Formula & Symmetry & Case & Functional & Remark & Calculated energy gap [eV] \\
\hline
BaSrCa2Cu & P4/mmm & - & r²SCAN & - & 0.0 \\
C4H6MnO5 & Pna21 & - & HSE & - & 4.9 \\
Ta5Cr2 & R-3m & -0.75% biaxial strain in the (0001) plane & WC & - & 0.0 \\
NiHfN2 & I41/amd & - & HSE & not the ground state; doubtful & 0.0 \\